K2SnCl6 (111)/RbTmS2 (0001) / r2SCAN+rVV10 / work of separation W_sep 0.26 J m-2 / minimum interfacial distance 3.34 Å / interface dipole potential 2.66 eV
BaZr(IO3)6 [P-1] / r2SCAN / electric field gradient Vzz at Ba 7.00 ×10²¹ V/m² / asymmetry parameter of the electric field gradient at Ba 0.38 / magnitude of the Ba quadrupole coupling constant 39.9 MHz / maximum barium nuclear quadrupole resonance (NQR) frequency 20.4 MHz / electric field gradient Vzz at Zr -2.15 ×10²¹ V/m² / asymmetry parameter of the electric field gradient at Zr 0.91
monoclinic YScAg4 [C2/m] / HSE06 / K0 82 GPa
orthorhombic RbKUS4 [Cmcm] / r2SCAN / r2SCAN band gap without spin-orbit coupling 0.64 eV